{"formula": "V6MoAl", "sg": "Amm2", "xc": "DFT (r2SCAN)", "remark": "metallic, and in good metals electrons carry most of the heat", "bulk over shear modulus": 3.78, "longitudinal sound speed [km/s]": 6.32, "transverse sound speed [km/s]": 2.79, "mean sound speed [km/s]": 3.15, "Debye temperature [K]": 392, "minimum lattice thermal conductivity [W/(m K)]": 1.2}
{"formula": "Rh7Pt2", "sg": "P-31m", "xc": "DFT (r2SCAN)", "remark": "metallic, and in good metals electrons carry most of the heat", "bulk over shear modulus": 1.93, "longitudinal sound speed [km/s]": 5.71, "transverse sound speed [km/s]": 3.16, "mean sound speed [km/s]": 3.52, "Debye temperature [K]": 434, "minimum lattice thermal conductivity [W/(m K)]": 1.1}
{"formula": "nickel metavanadate", "sg": "C2/m", "xc": "r2SCAN+U", "bulk over shear modulus": 1.60, "longitudinal sound speed [km/s]": 5.24, "transverse sound speed [km/s]": 3.06, "mean sound speed [km/s]": 3.39, "Debye temperature [K]": 454, "minimum lattice thermal conductivity [W/(m K)]": 1.3}
{"formula": "As8Te9", "sg": "R-3m", "xc": "r2SCAN+rVV10", "remark": "metallic, and in good metals electrons carry most of the heat", "bulk over shear modulus": 1.63, "longitudinal sound speed [km/s]": 3.34, "transverse sound speed [km/s]": 1.94, "mean sound speed [km/s]": 2.15, "Debye temperature [K]": 213, "minimum lattice thermal conductivity [W/(m K)]": 0.44}
{"formula": "Ta5In", "sg": "Cmmm", "xc": "DFT (r2SCAN)", "remark": "metallic, and in good metals electrons carry most of the heat", "bulk over shear modulus": 2.75, "longitudinal sound speed [km/s]": 4.20, "transverse sound speed [km/s]": 2.08, "mean sound speed [km/s]": 2.33, "Debye temperature [K]": 263, "minimum lattice thermal conductivity [W/(m K)]": 0.67}
{"formula": "Cs2CuP", "sg": "Cmcm", "xc": "r2SCAN+rVV10", "bulk over shear modulus": 3.45, "longitudinal sound speed [km/s]": 2.58, "transverse sound speed [km/s]": 1.18, "mean sound speed [km/s]": 1.33, "Debye temperature [K]": 125, "minimum lattice thermal conductivity [W/(m K)]": 0.27}
{"formula": "ZrTi4Zn", "sg": "P4/mmm", "xc": "DFT (r2SCAN)", "remark": "metallic, and in good metals electrons carry most of the heat", "bulk over shear modulus": 2.66, "longitudinal sound speed [km/s]": 5.52, "transverse sound speed [km/s]": 2.76, "mean sound speed [km/s]": 3.10, "Debye temperature [K]": 354, "minimum lattice thermal conductivity [W/(m K)]": 0.91}
{"formula": "Dy2Co3Si5", "sg": "C2/c", "xc": "DFT (r2SCAN)", "remark": "metallic, and in good metals electrons carry most of the heat", "bulk over shear modulus": 1.57, "longitudinal sound speed [km/s]": 6.16, "transverse sound speed [km/s]": 3.61, "mean sound speed [km/s]": 4.01, "Debye temperature [K]": 489, "minimum lattice thermal conductivity [W/(m K)]": 1.3}
{"formula": "CaAgPO4", "sg": "Cmcm", "xc": "DFT (r2SCAN)", "bulk over shear modulus": 2.44, "longitudinal sound speed [km/s]": 5.97, "transverse sound speed [km/s]": 3.07, "mean sound speed [km/s]": 3.44, "Debye temperature [K]": 438, "minimum lattice thermal conductivity [W/(m K)]": 1.2}
{"formula": "Tb7MnI12", "sg": "R-3", "xc": "r2SCAN+rVV10", "bulk over shear modulus": 1.51, "longitudinal sound speed [km/s]": 2.62, "transverse sound speed [km/s]": 1.55, "mean sound speed [km/s]": 1.72, "Debye temperature [K]": 154, "minimum lattice thermal conductivity [W/(m K)]": 0.29}
{"formula": "ScTiTaO6", "sg": "P4_2nm", "xc": "DFT (r2SCAN)", "bulk over shear modulus": 2.00, "longitudinal sound speed [km/s]": 7.61, "transverse sound speed [km/s]": 4.17, "mean sound speed [km/s]": 4.65, "Debye temperature [K]": 616, "minimum lattice thermal conductivity [W/(m K)]": 1.8}
{"formula": "Sr2CaAu6", "sg": "P6/mmm", "xc": "DFT (r2SCAN)", "remark": "metallic, and in good metals electrons carry most of the heat", "bulk over shear modulus": 3.48, "longitudinal sound speed [km/s]": 2.83, "transverse sound speed [km/s]": 1.29, "mean sound speed [km/s]": 1.45, "Debye temperature [K]": 149, "minimum lattice thermal conductivity [W/(m K)]": 0.36}